DFT results

Formula; Symmetry; Functional; Result
Y₅Rh₄Au; P4/mmm, tetragonal; r²SCAN; "states at the Fermi level per eV per atom of its element (Y 4d) 0.40; states at the Fermi level per eV per atom of its element (Rh 4d) 0.36; states at the Fermi level per eV per atom of its element (Au 5d) 0.087"
WRu₃; P-6m2, hexagonal; r²SCAN; "states at the Fermi level per eV per atom of its element (W 5d) 0.78; states at the Fermi level per eV per atom of its element (Ru 4d) 0.94"
Sc₂Mn₅AlB₂; P4/mbm, tetragonal; r²SCAN; "states at the Fermi level per eV per atom of its element (Sc 3d) 0.49; states at the Fermi level per eV per atom of its element (Mn 3d) 0.69; states at the Fermi level per eV per atom of its element (Al 3p) 0.16; states at the Fermi level per eV per atom of its element (B 2p) 0.11"
YNi₂GeP; I4mm, tetragonal; r²SCAN; "states at the Fermi level per eV per atom of its element (Y 4d) 0.43; states at the Fermi level per eV per atom of its element (Ni 3d) 0.50; states at the Fermi level per eV per atom of its element (Ge 4s) 0.033; states at the Fermi level per eV per atom of its element (Ge 4p) 0.29; states at the Fermi level per eV per atom of its element (P 3p) 0.17"
TiNb₃V; P2₁/m, monoclinic; r²SCAN; "states at the Fermi level per eV per atom of its element (Ti 3d) 1.12; states at the Fermi level per eV per atom of its element (Nb 4d) 0.88; states at the Fermi level per eV per atom of its element (V 3d) 0.87"
Fe3Pt2; I4/mmm; r²SCAN; "states at the Fermi level per eV per atom of its element (Fe 3d) 0.63; states at the Fermi level per eV per atom of its element (Pt 5d) 0.18"
Ti₄W₂C₃P₃; C2/c, monoclinic; r²SCAN; "states at the Fermi level per eV per atom of its element (Ti 3d) 0.54; states at the Fermi level per eV per atom of its element (W 5d) 0.52; states at the Fermi level per eV per atom of its element (C 2p) 0.061; states at the Fermi level per eV per atom of its element (P 3p) 0.078"
Y6CuAl5; Cmmm; r²SCAN; "states at the Fermi level per eV per atom of its element (Y 4d) 0.61; states at the Fermi level per eV per atom of its element (Cu 3d) 0.19; states at the Fermi level per eV per atom of its element (Al 3p) 0.20"
Pd8CuBi2; C2/m; r²SCAN; "states at the Fermi level per eV per atom of its element (Pd 4d) 0.37; states at the Fermi level per eV per atom of its element (Cu 3d) 0.12; states at the Fermi level per eV per atom of its element (Bi 6s) 0.12; states at the Fermi level per eV per atom of its element (Bi 6p) 0.43"
Mg₂Pt₂Sn; Immm, orthorhombic; r²SCAN; "states at the Fermi level per eV per atom of its element (Pt 5d) 0.24; states at the Fermi level per eV per atom of its element (Sn 5s) 0.058; states at the Fermi level per eV per atom of its element (Sn 5p) 0.66"
NiAuSn4; P21/c; r²SCAN; "states at the Fermi level per eV per atom of its element (Ni 3d) 0.21; states at the Fermi level per eV per atom of its element (Au 5d) 0.051; states at the Fermi level per eV per atom of its element (Sn 5s) 0.050; states at the Fermi level per eV per atom of its element (Sn 5p) 0.41"
Ba3CaAl8; R3m; r²SCAN; "states at the Fermi level per eV per atom of its element (Ba 5d) 0.49; states at the Fermi level per eV per atom of its element (Ca 3d) 0.40; states at the Fermi level per eV per atom of its element (Al 3p) 0.39"